Calculated properties

Formula & Space group & Case & Theory & Remark & Result & experiment \\
\hline
rhombohedral MgAl2SnO6 & R3 & - & r2SCAN & - & elastic constant C11 398 GPa; elastic constant C12 150 GPa; elastic constant C13 101 GPa; elastic constant C33 341 GPa; elastic constant C44 108 GPa; elastic constant C14 21.0 GPa & - \\
amorphous Si0.7P0.16Ge0.14Ox & - & - & r2SCAN+rVV10 & a learned potential made the glass & dens. 2.493 g/cm^3; elastic modulus (E) 59.556 GPa; average cation CN 4.036; average bond length 1.628 angstrom; formation energy -2.661 eV/atom & - \\
tetragonal Zr2TiO6 & P42/mnm & - & r2SCAN & - & bulk modulus 220 GPa & - \\
monoclinic BiGa2BO6 & C2/c & conduction-band electrons & HSE06 + spin-orbit coupling & - & thermopower at 300 K for a doping level of 1e+18 cm⁻³ -655 uV/K; thermopower at 300 K for a doping level of 1e+19 cm⁻³ -457 uV/K; thermopower at 300 K for a doping level of 1e+20 cm⁻³ -260 uV/K; thermopower at 300 K for a doping level of 1e+21 cm⁻³ -84 uV/K & - \\
hexagonal Tc2N & P63/mmc & - & PBEsol & - & magnetization M 0.00 Bohr magnetons per atom & - \\
orthorhombic La3In3Al2 & Cmcm & - & r2SCAN & - & elastic constant C11 98.3 GPa; elastic constant C12 47.5 GPa; elastic constant C13 39.3 GPa; elastic constant C22 100 GPa; elastic constant C23 23.4 GPa; elastic constant C33 113 GPa & - \\
amorphous In0.67Ga0.14Zn0.11Al0.08Ox & - & - & r2SCAN+rVV10 & a learned potential made the glass & harmonic cV at 100 K 0.178 kJ/(kg K); harmonic cV at 150 K 0.258 kJ/(kg K); harmonic cV at 200 K 0.320 kJ/(kg K); harmonic cV at 250 K 0.365 kJ/(kg K); harmonic cV at 300 K 0.398 kJ/(kg K); harmonic cV at 400 K 0.439 kJ/(kg K) & - \\
rock-salt ZnO & - & Ca substituting for Zn, 6.25% Ca & HSE06 & - & theoretical widest DOS gap near the Fermi level EF 2.756 eV; theoretical gap between the highest occupied and lowest unoccupied levels 2.756 eV & undoped ZnO (P63mc): band gap 3.3 eV (298 K) \\
antiperovskite La3InO & Pm-3m & at 1 GPa & MACE-MPA-0 (machine-learned potential) & - & softest optical mode frequency at q = 0 (negative if unstable) 64.90 cm⁻¹ & - \\
monoclinic C9H10AgNO3 & P21 & - & HSE06 & - & theoretical bandgap 4.39 eV & - \\
amorphous As31Ge7Se62 & - & - & r2SCAN+rVV10 & a learned potential made the glass; its conductivities tend to be high & minimum thermal conductivity at 300 K (Cahill-Pohl model) 0.24 W/(m·K); high-temperature limit of the Cahill-Pohl minimum thermal conductivity 0.24 W/(m·K); longitudinal sound velocity 2.07 km s⁻¹; vT 1.07 km s⁻¹ & - \\
monoclinic TcNiSi2 & P21/m & - & r2SCAN & - & E_form -0.42 eV/atom & - \\
trigonal NaMnAlF6 & P-31c & - & r2SCAN+U & - & electron DOS effective mass 0.58 mₑ; conduction band effective density of states Nc at 300 K 1.1e+19 per cm³; energy separation to the next conduction band of the same spin 0.80 eV; separation of the two highest valence bands in the VBM spin channel 0.00 eV & - \\
trigonal Ba3Pt4In2Ga2 & P-3m1 & - & r2SCAN & - & theoretical bandgap 0.00 eV & - \\
rutile MnF2 & - & - & rev-vdW-DF2 & in its own antiferromagnetic order & magnetization M 0.00 Bohr magnetons per atom & - \\
tetragonal Ti4RuO2 & I4/mmm & - & r2SCAN & - & max. atomic moment 0.58 μ_B; magnetic polarization J 0.00 T; spin polarization ratio at the Fermi energy (absolute value) 0.00 %; energetic preference for ferromagnetism over the lowest-lying alternative ordering -23 meV per magnetic atom & - \\